Simulation summary

compound	space group	system	functional	result
La5N4F	Immm	(011) surface, ending in La over N	r2SCAN	work function 2.50 eV
rhombohedral Sc4Cu3In	R-3m, no. 166	-	r2SCAN	resistivity times mean free path along worst axis 11.8 ×10⁻¹⁶ Ω m²
InGa4Bi	P6/mmm	(11-20) surface, 4.7 Å film	HSE06	calculated band gap 0.00 eV
C3H9Br2N	P21/c	-	r2SCAN+rVV10	field gradient Vzz (N) -2.23 ×10²¹ V/m²; field gradient's asymmetry (N) 0.92; quadrupole coupling size (N) 1.10 MHz; highest NQR line (N) 1.08 MHz
Ba3Zn2Si4	C2/m	-	r2SCAN	reflectance (450 nm) 39 %; reflectance (550 nm) 39 %; reflectance (633 nm) 39 %; reflectance (650 nm) 39 %
P21/c Ba2TiO4(001) on Pnnm Bi2O2S(110)	-	-	r2SCAN+rVV10 with HSE06 band edges	valence offset (film less substrate) -1.36 eV; conduction offset (film less substrate) 3.06 eV
PtGe on BeTe(001)	-	-	r2SCAN	interface energy 1.08 J/m²
CaNi2O4	P2/c	-	r2SCAN+U	elastic constant (C44) 40.1 GPa; elastic constant (C55) 29.5 GPa; elastic constant (C66) 86.3 GPa; elastic constant (C15) 3.3 GPa; elastic constant (C25) 2.6 GPa; elastic constant (C35) 6.1 GPa
YS/Ga2AsP(001) stack	-	-	r2SCAN	interface energy 0.09 J/m²
monoclinic Mg2Pd3Au4	C2/m, no. 12	-	r2SCAN	elastic constant (C44) 50.3 GPa; elastic constant (C55) 37.1 GPa; elastic constant (C66) 55.2 GPa; elastic constant (C15) 19.0 GPa; elastic constant (C25) -2.8 GPa; elastic constant (C35) -18.2 GPa
tetragonal RaLa2ZnO5	I4/mcm, no. 140	-	r2SCAN	energy of formation -3.03 eV per atom
triclinic C14H18Cl2N2O2	P-1, no. 2	-	r2SCAN+rVV10	mean Bader charge (C) 0.17 e; mean Bader charge (H) 0.21 e; mean Bader charge (O) -1.17 e; mean Bader charge (N) -1.20 e; mean Bader charge (Cl) -0.74 e